Computed values

* ordered Hg₀.₅Cd₀.₅S in Pna2₁, La dopant on a Hg site (La_Hg): HSE06 hybrid DFT transition level above valence band (+1/0) 1.32 eV, transition level below conduction band (+1/0) 0.00 eV
* Co₃Ge₂Ni₃Si₄ in Pm, shear strain of +3.38% between the [100] and [010] directions: r2SCAN meta-GGA mean distance to the nearest neighbour 2.304 Å, shortest distance from Ni to its first shell of neighbours 2.304 Å, longest distance from Ni to its first shell of neighbours 2.976 Å
* FePt(100) on ZrSiS(001): r2SCAN+rVV10 work of separation 2.01 J/m², shortest distance across 2.30 Å, contact potential 0.277 eV
* Ru₄Zn₃ in I4/mmm: r2SCAN meta-GGA reflectance (450 nm) 66 %, reflectance (550 nm) 63 %, reflectance (633 nm) 61 %, reflectance (650 nm) 61 %